Ni2O(PO4) [#141] | r2SCAN+U | saturation magnetisation μ_0M_s 0.42 T | spin polarization P at the Fermi energy 100 %
CsNaNbCl6 [P-31c] | r2SCAN+rVV10 | saturation magnetisation μ_0M_s 0.039 T
UNi5 [F-43m] | r²SCAN | saturation magnetisation μ_0M_s 0.018 T | spin polarization P at the Fermi energy -68 %
brownmillerite-type Ca2Co2O5 [#46] | r2SCAN+U | saturation magnetisation μ_0M_s 0.22 T | spin polarization P at the Fermi energy -79 %